Simulation summary

SevenNet-0 (machine-learned potential) run on LiBa₄Nb₃O₁₂ (#229) finished: volume of the unit cell = 580.7 Å³, number of formula units Z = 2
r2SCAN+rVV10 run on CdP₂ (#33) finished: unit-cell volume = 277.0 Å³, number of formula units Z = 4, volume per atom = 23.08 Å³
DFT-r2SCAN run on SiO₂ (#20) finished: conventional cell volume (24 atoms) = 357.8 Å³
DFT (LDA) run on SnTe (Pnma) finished: cell volume V (8 atoms) = 242.7 Å³
DFT-HSE06 run on Mg₂HgSe₂Te (#36) finished: cell volume V = 704.2 Å³, number of atoms in the cell = 24
DFT-PBEsol run on Ca₂Cu₃Ge (#194) finished: cell volume (12 atoms) = 203.5 Å³, volume per atom = 16.96 Å³
DFT-r2SCAN run on Pt2Co5Ni3 (P3m1) finished: unit cell volume = 119.0 Å³, number of atoms in the cell = 10
PET-OMAD-S (machine-learned potential) run on Mg₂HgSeTe₂ (#119) finished: volume of the conventional unit cell (12 atoms) = 374.4 Å³, volume per atom = 31.20 Å³